Calculated properties

1T-CrTe2 (space group No. 164) / r²SCAN+rVV10 / exfoliation energy: 27.5 meV/Å^2 / E_exf (no vdW term): 11.4 meV/Å^2
SmOBr (space group No. 129) / r²SCAN+rVV10 (remark: 4f levels left out) / exfoliation energy: 19.8 meV/Å^2 / exfoliation energy per atom: 51 meV/atom / monolayer IP: 7.50 eV / monolayer electron affinity χ: 2.19 eV